Computed values

Within r2SCAN + SOC, Sn3WO6 (C2/c, No. 15) is found to have a spin-splitting energy ΔE (VB) of 0.00 meV, a k-linear spin-splitting coefficient of the valence band of 0.00 eV Å, a conduction-band spin splitting of 0.00 meV and a conduction-band spin-splitting coefficient α of 0.00 eV Å.
Cd3SSeTe (Imm2, No. 44) was studied in PBEsol (remark: doubtful: it relaxed to a cell whose proportions differ from the given one's by over 8%), where its average volume per atom equals 28.9 Å^3/atom.
Sm2CdGe2 (P4/mbm, No. 127) was studied in r2SCAN, where its rigidity modulus equals 48.6 GPa, its Young's modulus E equals 121 GPa, its Poisson's ratio ν equals 0.24, its crystallographic density D_x equals 7.91 g/cm³, its bulk modulus −V(∂P/∂V) equals 77.1 GPa and its universal elastic anisotropy index equals 0.95.
LaSiAs3 (Pna21, No. 33) was studied in r2SCAN, where its average Bader volume of La equals 22.4 Å³, its average Bader volume of Si equals 12.6 Å³ and its average Bader volume of As equals 29.0 Å³.